Simulation summary

Compound, Space group, Theory, Result
NdNi9Si2, I41/amd, DFT-PBE, conventional cell volume 596.2 Å³; number of atoms in the cell 48
PoTeCl2, C2/m, DFT (LDA), conventional cell volume (16 atoms) 440.3 Å³
orthorhombic ZnGeN2, -, r2SCAN+rVV10, conventional cell volume 180.3 Å³; number of atoms in the cell 16
In2Se5, C2, r2SCAN+rVV10, conventional cell volume 394.4 Å³; number of formula units Z 2
CdSiAs2, Ama2, DFT-PBEsol, conventional cell volume 775.1 Å³; number of atoms in the cell 32
HfCoSi3, Cmmm, DFT-PBEsol, conventional cell volume 289.3 Å³; number of atoms in the cell 20; volume per atom 14.46 Å³
HfSiTe, P-3m1, rev-vdW-DF2, conventional cell volume (6 atoms) 137.5 Å³; volume per atom 22.92 Å³
V3FeMn2Ge2N2, Fmm2, SevenNet-0 (machine-learned potential), conventional cell volume (40 atoms) 453.8 Å³